Simulation summary

With r2SCAN meta-GGA, we obtain for WTaCsO6 in #74 a magnetic moment of 0.00 μB per formula unit.
Calculations on Zn3BaO4 in #166 with r2SCAN+rVV10 yield a magnetic moment of 0.00 μB per formula unit.
Calculations on Y4HfN5 in C2/m with r2SCAN meta-GGA yield a magnetic moment of 0.00 μB per formula unit.
With HSE06 hybrid DFT, we obtain for Pt3Co7Fe2 in #8 (remark: another spin order may be lower) a magnetic moment of 21.23 μB per formula unit.
Calculations on USr2Li3S6 in #12 with r2SCAN meta-GGA yield a magnetic moment of 0.00 μB per formula unit.
With r2SCAN meta-GGA, we obtain for Ni3Fe2Mn in #47 (remark: another spin order may be lower) a magnetic moment of 10.81 μB per formula unit.
With r2SCAN+rVV10, we obtain for K2VSbSe2S3 in P21/m a magnetic moment of 0.00 μB per formula unit.
Calculations on FeRb3F5 in #127 with r2SCAN meta-GGA (remark: another spin order may be lower) yield a magnetic moment of 4.00 μB per formula unit.
With r2SCAN meta-GGA, we obtain for Pt4Pd in #71 (remark: the magnetic order is undecided) a magnetic moment of 1.34 μB per formula unit.
With r2SCAN meta-GGA, we obtain for YGdF6 in #174 a magnetic moment of 7.00 μB per formula unit.
Calculations on Sc2S5 in #2 with r2SCAN+rVV10 yield a magnetic moment of 0.00 μB per formula unit.
With r2SCAN+U, we obtain for mercury(II) metavanadate in #60 a magnetic moment of 0.00 μB per formula unit.
With r2SCAN meta-GGA, we obtain for NiPt7 in #225 (remark: other calculations of this phase find no net moment) a magnetic moment of 3.39 μB per formula unit.
With DFT (PBE), we obtain for Ta10O7 in #139 a magnetic moment of 0.00 μB per formula unit.
With r2SCAN meta-GGA, we obtain for BiIn2Sr in #123 a magnetic moment of 0.00 μB per formula unit.
Calculations on PdAsO4 in P2/m with r2SCAN meta-GGA yield a magnetic moment of 0.00 μB per formula unit.
With r2SCAN meta-GGA, we obtain for OsRb4O4 in #12 a magnetic moment of 0.00 μB per formula unit.
With rev-vdW-DF2, we obtain for CuLiRb2SeS in #25 a magnetic moment of 0.00 μB per formula unit.
With r2SCAN+rVV10, we obtain for Na3SbSe3 in P213 a magnetic moment of 0.00 μB per formula unit.
With r2SCAN meta-GGA, we obtain for Sn3Be8MnSi4P16 in #82 (remark: the magnetic order is undecided) a magnetic moment of 3.00 μB per formula unit.
Calculations on Bi2Sn3Te2S4 in R-3m with r2SCAN+rVV10 yield a magnetic moment of 0.00 μB per formula unit.
With DFT (PBEsol), we obtain for Ag2Na2KCl5 in #139 a magnetic moment of 0.00 μB per formula unit.
Calculations on Os2TaTm in #123 with r2SCAN meta-GGA (remark: 4f moments left out) yield a magnetic moment of 0.00 μB per formula unit.
With HSEsol, we obtain for Mo2Mg4O9 in #165 a magnetic moment of 0.00 μB per formula unit.
Calculations on NpCa2Tl3Te6 in #12 with r2SCAN+rVV10 yield a magnetic moment of 0.00 μB per formula unit.
With r2SCAN meta-GGA, we obtain for Be2Al3As3Te2 in R3m a magnetic moment of 0.00 μB per formula unit.
Calculations on PbPd9 in #123 with r2SCAN meta-GGA (remark: the magnetic order is undecided) yield a magnetic moment of 1.94 μB per formula unit.
With DFT (PBEsol), we obtain for Co4AgNiAl2 in Cmmm (remark: another spin order may be lower) a magnetic moment of 4.79 μB per formula unit.
With DFT (PBE), we obtain for CrNiP8 in P-31c a magnetic moment of 0.00 μB per formula unit.
Calculations on Mo4Cr3 in I4/mmm with r2SCAN meta-GGA yield a magnetic moment of 0.00 μB per formula unit.
Calculations on hexagonal Gd2O2S in P-3m1 with LAK (remark: other calculations of this phase find no net moment) yield a magnetic moment of 14.0 μB per formula unit.
With r2SCAN meta-GGA, we obtain for NaCs6SbTe in #44 a magnetic moment of 0.00 μB per formula unit.